Computed values

Within r2SCAN, Yb7Au3 (space group P63mc, No. 186) is found to have a cell volume V of 568.6 Å³ and a number of formula units Z of 2.